Calculated properties

Within hybrid DFT (HSE06), Zr5NbC5 (C2/m, #12) is found to have a cell volume V (22 atoms) of 299.8 Å³.